* NdAlH6 [R-3m]: LDA (remark: not the ground state) largest on-site spin moment 3.032 μB
* O1 Se2 V1 Y1 [#12], at p = 5 GPa: HSE06 largest on-site spin moment 1.880 μB
* Cu1 F6 Ge1 [#2]: r2SCAN largest on-site spin moment 0.811 μB
* Cl4 F2 Rb2 V1(1 1 0) [#12], 11.2 Å slab: HSE06 largest on-site spin moment 0.810 μB